Computed values

Task: estimate the DFT-r2SCAN result for Sm3WO6(BO3) [P6_3] (for T = 300 K).
Answer: frequency below which phonons contribute 50% of κL 47 1/cm and frequency below which phonons contribute 90% of κL 129 1/cm